{"formula": "Mg2Ga2Sn", "sg": "P4/mbm", "xc": "r2SCAN", "real part of the dielectric function at 633 nm": -36, "ε″(633 nm)": 15}
{"formula": "Zr3Pd2PtAl3", "sg": "P-62m", "xc": "r2SCAN", "4d orbital population per Zr atom (occupied states)": 2.9, "zirconium 4d band centre (filled states only, Fermi level at zero) [eV]": -2.42, "4d orbital population per Pd atom (occupied states)": 9.1, "palladium 4d band centre (filled states only, Fermi level at zero) [eV]": -4.13, "5d orbital population per Pt atom (occupied states)": 8.9, "platinum 5d band centre (filled states only, Fermi level at zero) [eV]": -4.49}
{"formula": "Nb4SiBi2", "sg": "I4/mcm", "xc": "r2SCAN", "elastic shear modulus [GPa]": 72.3, "E [GPa]": 181, "Poisson's ratio σ": 0.25, "crystal density [g/cm³]": 9.70, "bulk modulus [GPa]": 117, "Ranganathan–Ostoja-Starzewski anisotropy index": 0.14}
{"formula": "CaMg2Ti2O7", "sg": "Cmc21", "case": "at 300 K", "xc": "r2SCAN", "a-axis κ_ph within one 100 nm crystallite [W m⁻¹ K⁻¹]": 2.8, "intragrain lattice thermal conductivity along b for a grain size of 100 nm [W m⁻¹ K⁻¹]": 3.7, "intragranular κ_lat along the c axis (grain size 100 nm) [W m⁻¹ K⁻¹]": 3.3}
{"formula": "MoWCo8Pt2", "sg": "P-4m2", "case": "1 + 1 superlattice", "xc": "AM05", "remark": "doubtful: it includes the strain energy of another functional's geometry", "heat of formation [eV per atom]": -0.02}
{"formula": "Cu8O8(NO3)", "sg": "Fmm2", "xc": "r2SCAN", "net magnetic moment μ [μB per atom]": 0.05}
{"formula": "Si0.75Ge0.25/Si0.9375Ge0.0625 on Si0.9375Ge0.0625(001)", "xc": "HSE06+SOC", "conduction-band offset (second layer minus the first layer) [eV]": -0.068, "valence-band offset (first layer minus the second layer) [eV]": 0.198, "calculated band gap E_g of the first layer [eV]": 0.964, "calculated band gap E_g of the second layer [eV]": 1.094}
{"formula": "Tl3Ho3PaS8", "sg": "R-3m", "xc": "r²SCAN+rVV10", "remark": "4f levels left out", "calculated min. direct gap [eV]": 0.65, "calculated E_g (with SOC) [eV]": 0.43}